DFT results

## hexagonal Cu2Ga3La [P6/mmm]
LDA results
remark: without LO-TO splitting
ω_max(Γ): 252 cm⁻¹

## tetragonal MgN4WZn2 [I-42m]
r2SCAN results
elastic stiffness C11: 220 GPa
elastic stiffness C12: 119 GPa
elastic stiffness C13: 123 GPa
elastic stiffness C33: 197 GPa
elastic stiffness C44: 88.5 GPa
elastic stiffness C66: 92.2 GPa

## triclinic C2H20CuLi2N6O22P6 [P-1]
r2SCAN+rVV10 results
elastic stiffness C24: -0.2 GPa
elastic stiffness C25: 9.5 GPa
elastic stiffness C26: 3.7 GPa
elastic stiffness C34: -4.5 GPa
elastic stiffness C35: 5.9 GPa
elastic stiffness C36: 4.8 GPa

## tetragonal AlBiHf2Pd2 [I-42d]
HSE06+SOC results
ratio of electrical conductivity to relaxation time at room temperature without doping: 6e-05 ×10¹⁸ per Ω m s
ratio of electrical conductivity to relaxation time at 600 K without doping: 0.040 ×10¹⁸ per Ω m s
ratio of electrical conductivity to relaxation time at 900 K without doping: 0.46 ×10¹⁸ per Ω m s

## BaSr2CaO4 [Cmmm], -1.6% biaxial strain in the (001) plane
PBEsol results
frequency of the lowest Γ-point optical mode (negative values denote imaginary frequencies): 84.01 cm⁻¹
mean high-frequency relative permittivity: 4.059
long-wavelength index of refraction (isotropic average): 2.015

## tetragonal InNbZr2 [P4/mmm]
r2SCAN results
remark: metallic, and in good metals electrons carry most of the heat
electronic thermal conductivity at room temperature from the Wiedemann–Franz law (PBEsol): 17 W m⁻¹ K⁻¹
B/G ratio: 2.48
longitudinal speed of sound: 4.71 km/s
transverse acoustic velocity: 2.41 km/s
mean sound velocity vm: 2.70 km/s
Debye temperature: 290 K
minimum phonon thermal conductivity: 0.69 W m⁻¹ K⁻¹

## NaZnHP2O7 [P-1]
r2SCAN results
density of states effective mass for electrons: 0.49 mₑ
effective conduction band density of states (300 K): 8.5e+18 per cm³
gap to the next-higher conduction band: 2.23 eV
hole effective mass mp*: 5.2 mₑ
m*_DOS,h: 9.2 mₑ
effective density of states for holes at room temperature: 7e+20 per cm³

## tetragonal BeMgP4Sn2(112) surface [I-4], terminated by P (out of 3 P) over P, from the bulk band edges
HSE06 results
surface ionisation energy: 5.75 eV